Simulation summary

Q: What does r2SCAN give for ScCrWO$_6$ (space group P4$_2$nm, No. 102)?
A: The maximum local magnetic moment is 2.38 Bohr magnetons, the J$_s$ is 0.00 T and the FM stabilisation energy against the most favourable competing order is -5.5 meV per magnetic atom.

Q: What does HSE06 give for Pt$_2$Ge$_3$Ir$_2$S$_5$ (space group P1, No. 1)?
A: The theoretical minimum vertical gap between the valence and conduction bands is 0.91 eV.

Q: What does HSE06 give for MgAu2SnS4 (space group I-42m)?
A: The theoretical minimum vertical gap between the valence and conduction bands is 0.57 eV.

Q: What does PBEsol on HSE06 bands + spin-orbit coupling give for TiSiC$_2$ (space group P-4m2, No. 115)?
A: The mobility of electrons parallel to the c axis at room temperature is 1302 cm²/(V s), the directionally averaged hole mobility at room temperature is 174.9 cm²/(V s), the μ$_h$ (⊥ c, 300 K) is 107.9 cm²/(V s), the c-axis μ$_p$ at room temperature is 308.9 cm²/(V s), the mean mobility of holes parallel to the strained plane at room temperature is 208.4 cm²/(V s) and the 300 K hole mobility in the direction normal to the strained plane is 107.9 cm²/(V s).